Calculated properties

Ge1 Mo1 Ti1 [R3m] by RPBE -> near-Fermi-level density of states (DOS, window half-width ≈ 0.2 eV) 0.919 states/eV per atom, average Fermi velocity 1.779 10⁵ m/s
HfZrTiN3 [I4mm] by GGA-PBEsol -> near-Fermi-level density of states (DOS, window half-width ≈ 0.2 eV) 0.344 states/eV per atom
purple plague (AuAl2) [Fm-3m], at 5 GPa by RPBE -> near-Fermi-level density of states (DOS, window half-width ≈ 0.2 eV) 0.297 states/eV per atom, average Fermi velocity 10.92 10⁵ m/s, intraband plasma frequency ω_p (isotropic average) 7.698 eV, directionally averaged resistivity–mean free path product 9.902 10⁻¹⁶ Ω m²
RuO2 (ruthenia) [P4_2/mnm], uniaxial strain ∥ [110]: +0.75% by r²SCAN -> near-Fermi-level density of states (DOS, window half-width ≈ 0.2 eV) 0.496 states/eV per atom, intraband plasma frequency ω_p (isotropic average) 3.440 eV, directionally averaged resistivity–mean free path product 13.79 10⁻¹⁶ Ω m², E_strain 0.827 meV atom⁻¹, uniaxial stress (tension positive) 3.403 GPa [measured: unstrained RuO2 (P42/mnm): plasma energy = 5.22 eV (Drude term of Drude-Lorentz fit, bulk)]